Calculated properties

Within rVV10, V4Nb2MoWS16 (Amm2) (remark: another spin order may be lower) is found to have a magnetic moment per formula unit of 3.77 μB.
Within r2SCAN+U, BaV2SbO8 (P-3) is found to have a magnetic moment of 0.86 μB per formula unit.